Computed values

Compound; Symmetry; System; Functional; Remark; Result
Ba2CaB18; P4/mmm; -; r2SCAN meta-GGA; -; "imaginary part of the interband dielectric function at 3 eV 5.8; imaginary part of the interband dielectric function at 5 eV 7.8"
AsSe2; C2/m; atomically thin sheet, 3-layer; DFT-LDA; -; VBM depth below vacuum 4.95 eV
Ba2LuBiO6; R-3; electron transport; HSE06 + spin-orbit coupling; -; "peak thermoelectric power factor per relaxation time at room temperature 6.2 ×10¹⁰ W/(m K² s); peak thermoelectric power factor per relaxation time at 600 K 21 ×10¹⁰ W/(m K² s); peak thermoelectric power factor per relaxation time at 900 K 37 ×10¹⁰ W/(m K² s)"
AcPt2Zn4; P42/mnm; -; r2SCAN meta-GGA; -; "G 26 GPa; Young's modulus 73 GPa"
CuSb2Xe4F20; I-4; -; r2SCAN+rVV10; -; "single-crystal elastic constant C11 20.8 GPa; single-crystal elastic constant C12 13.5 GPa; single-crystal elastic constant C13 11.3 GPa; single-crystal elastic constant C33 46.6 GPa; single-crystal elastic constant C44 7.4 GPa; single-crystal elastic constant C66 13.6 GPa"
Zr2Ir3In2; R-3m; -; r2SCAN meta-GGA; -; E_form -0.73 eV/atom
Ba4ScRu3O12; R-3m; -; r2SCAN meta-GGA; -; cell volume per atom 13.9 Å^3/atom
WSi2C3; P3m1; -; PET-OMat-S (machine-learned potential); -; E_form 0.11 eV/atom
ZrFeIr4Zn2; P4/mmm; -; r2SCAN meta-GGA; -; "main component Vzz of the EFG tensor at Zr 0.23 ×10²¹ V/m²; quadrupole asymmetry parameter for zirconium 0.00; magnitude of the Zr quadrupole coupling constant 0.995 MHz; Zr NQR frequency ν_NQR (highest line) 0.298 MHz"
BeAs2; C2/c; point defect H_{i}, Δμ at the growth limit of lowest defect ΔHf; r2SCAN with HSE06 band edges; further charges may be stable; "defect formation energy of the +1 charge state for EF at the valence band edge 1.63 eV; defect formation energy of the 0 charge state for EF at the valence band edge 2.33 eV; defect formation energy of the -1 charge state for EF at the valence band edge 2.96 eV"
Ti4IrAu; P4/mmm; -; LDA (VWN); -; density of states within about 0.2 eV of the Fermi energy 0.520 states/eV per atom
Na2PuBr2Cl4; C2/m; -; r2SCAN+U; -; "magnitude of the Br quadrupole coupling constant 111 MHz; Br NQR frequency ν_NQR (highest line) 57.7 MHz; main component Vzz of the EFG tensor at Cl 4.88 ×10²¹ V/m²; quadrupole asymmetry parameter for chlorine 0.31; magnitude of the Cl quadrupole coupling constant 9.64 MHz; Cl NQR frequency ν_NQR (highest line) 4.90 MHz"
wurtzite GaN; P63mc; Al on Ga's site next to Mn on Ga's site; HSE06 hybrid DFT; -; "pair binding energy for Fermi energy at the valence band edge (> 0 is attractive) -0.04 eV; pair binding energy for Fermi energy at mid-gap (> 0 is attractive) 0.04 eV; pair binding energy for Fermi energy at the conduction band edge (> 0 is attractive) 0.04 eV; pair binding energy for neutral defects (> 0 is attractive) 0.04 eV"
Sc3N2; R-3m; -; DFT (PBEsol); -; "density of states within about 0.2 eV of the Fermi energy 0.590 states/eV per atom; C11 292.6 GPa; C12 74.33 GPa; C13 39.46 GPa; C33 239.9 GPa; C44 -11.78 GPa"
La4BiSb2N2; C2/m; -; r2SCAN+rVV10; -; "real part ε1 of the complex permittivity for 633 nm light 12; ε2 at 633 nm 16"
tristrontium tungstate (Sr3WO6); R-3; point defect Sr_{i}, Δμ at the growth limit of lowest defect ΔHf; r2SCAN with HSE06 band edges; further charges may be stable; defect formation energy of the +2 charge state for EF at the valence band edge -3.97 eV